DFT results

1. monoclinic CaCrSiO5 (C2/c): r2SCAN+U m_h at 4° to [001] 0.16 m_0, m_h* (4° from a*) 5.0 m_0, b-axis hole mass m_h,b 7.3 m_0
2. monoclinic Ca4Nb2O9 (P21/c): r2SCAN b-axis hole mass m_h,b 14 m_0, hole effective mass along the a axis 16 m_0
3. MgCrSF5 (P-1): r2SCAN+U hole effective mass along the a axis 0.42 m_0
4. monoclinic Na2Cu2NpS4 (C2/m): r2SCAN b-axis hole mass m_h,b 0.39 m_0, hole effective mass at 2° from the a axis 2.3 m_0, effective hole mass along a direction tilted 2° from the normal to the a–b plane 23 m_0
5. orthorhombic Rb2LiTlTe2 (Ibam): r2SCAN+rVV10 c-axis hole mass m_h,c 0.84 m_0, hole effective mass along the a axis 0.94 m_0, b-axis hole mass m_h,b 28 m_0
6. triclinic Li4TcO4 (P-1): r2SCAN hole effective mass along a direction 17° from [1−11] 32 m_0
7. rhombohedral Ba2MgB2S6 (R-3m): r2SCAN effective hole mass parallel to the ab plane 0.42 m_0, c-axis hole mass m_h,c 2.7 m_0
8. orthorhombic Cs2HgTiS4 (Fddd): r2SCAN+rVV10 hole effective mass along the a axis 0.79 m_0, b-axis hole mass m_h,b 5.1 m_0, c-axis hole mass m_h,c 35 m_0
9. hexagonal KZnSF (P63mc): r2SCAN effective hole mass parallel to the ab plane 0.61 m_0
10. LiZnF3 (R3c): r2SCAN effective hole mass parallel to the ab plane 3.4 m_0, c-axis hole mass m_h,c 2.4 m_0
11. SrBiO(AsO4) (P-1): r2SCAN hole effective mass along a direction 10° from [1−11] 1.2 m_0, hole effective mass along a direction 21° from [011] 1.5 m_0, m_h* (18° from a*) 4.5 m_0
12. trigonal TlBiF6 (P-31c): r2SCAN effective hole mass parallel to the ab plane 3.0 m_0, c-axis hole mass m_h,c 1.2 m_0
13. monoclinic Ni3Mo2O8(TeO3) (C2/m): r2SCAN+U effective hole mass along a direction tilted 14° from the normal to the a–b plane 2.6 m_0, b-axis hole mass m_h,b 9.4 m_0
14. monoclinic Sr3Cr2ZrO9 (C2): r2SCAN+U b-axis hole mass m_h,b 1.8 m_0, hole effective mass along a direction 14° from [10−1] 11 m_0
15. C13H12N4O3S (P21/m): r2SCAN+rVV10 b-axis hole mass m_h,b 1.9 m_0, c-axis hole mass m_h,c 2.5 m_0
16. tetragonal InTiMoO6 (P42nm): r2SCAN+U effective hole mass parallel to the ab plane 12 m_0